{"formula": "monoclinic Rb2YSbTe4", "sg": "P2/m", "xc": "PET-MAD-S 1.6 (machine-learned potential)", "unit cell volume [Å³]": 301.1, "number of atoms in the cell": 8}
{"formula": "Cs4BaSrCd2As4", "sg": "I-42m", "xc": "PBEsol+D3", "unit-cell volume [Å³]": 830.3, "number of formula units Z": 2, "volume per atom [Å³]": 34.59}
{"formula": "Hf3Ga2", "sg": "P4/mbm", "xc": "r²SCAN", "volume of the unit cell [Å³]": 191.3, "number of formula units Z": 2}
{"formula": "tetragonal TiCdMg2", "sg": "P4/mmm", "xc": "vdW-DF", "conventional cell volume [Å³]": 82.48, "number of formula units Z": 1}